Calculated properties

CdZn₃Se₄ in P4̄3m, Cd(Zn), in the growth that favours it most by r2SCAN with HSE06 band edges => midgap formation energy 0.04 eV
SrGeO3 in Pm-3m, O vacancy, in the growth that favours it most by r2SCAN with HSE06 band edges (remark: further charges may be stable; The perfect crystal gains by a distortion that a defect or a carrier set off in another calculation, so it is probably unstable at 0 K, and these numbers are for the undistorted form) => midgap formation energy -1.35 eV
ZB gallium monoarsenide, Co(Ga), in the growth that favours it most by r2SCAN with HSE06 band edges (remark: further charges may be stable) => midgap formation energy 0.78 eV
Na₂PbI₄ in Cmmm, Na(Pb), in the growth that favours it most by r2SCAN+rVV10 with HSE06 band edges (remark: further charges may be stable) => midgap formation energy 0.44 eV